Calculated properties

We ran r²SCAN on xenotime thulium phosphate and found that its mean on site force constant (Tm) is 267 N/m, its mean on site force constant (P) is 1021 N/m and its mean on site force constant (O) is 351 N/m.

We ran HSE06+BSE on rhombohedral AlBN2 (R3m) (uniaxial strain ∥ [0001]: +1.6%, transverse dimensions constant) and found that its refractive index at 589 nm with excitons is 2.283.